{"compound": "Ga2HfBr6", "space_group": "P-31m", "method": "r2SCAN+rVV10", "calculated minimum direct energy gap [eV]": 2.41, "calculated band gap with SOC [eV]": 2.32}